{"formula": "orthorhombic Ca1 Cu2 Pb1 Te3", "sg": "Pnma", "xc": "r²SCAN+rVV10", "total spin moment [μB/formula unit]": 0.00}
{"formula": "monoclinic Cs1 F1 O2 Se1", "sg": "Cm", "xc": "r2SCAN", "total spin moment [μB/formula unit]": 0.00}
{"formula": "LiBaHgF6", "sg": "P312", "xc": "r2SCAN", "total spin moment [μB/formula unit]": 1.00}
{"formula": "trigonal Cr3 I7 Se1", "sg": "P3m1", "xc": "r²SCAN+U+rVV10", "total spin moment [μB/formula unit]": 9.00}
{"formula": "tetragonal Cl5 Mn1 Tl3", "sg": "I4/mcm", "xc": "r2SCAN", "remark": "other calculations of this phase find no net moment", "total spin moment [μB/formula unit]": 5.00}
{"formula": "orthorhombic Ca1 Cd1 Cr4 O8", "sg": "Pmmn", "xc": "PBE+U", "total spin moment [μB/formula unit]": 0.00}
{"formula": "orthorhombic N5 Ti1 V1 Zr3", "sg": "Imm2", "xc": "PBEsol", "remark": "not the ground state", "total spin moment [μB/formula unit]": 1.11}
{"formula": "tetragonal Ba3 In2 O12 W2", "sg": "P-4m2", "xc": "r2SCAN", "total spin moment [μB/formula unit]": 0.00}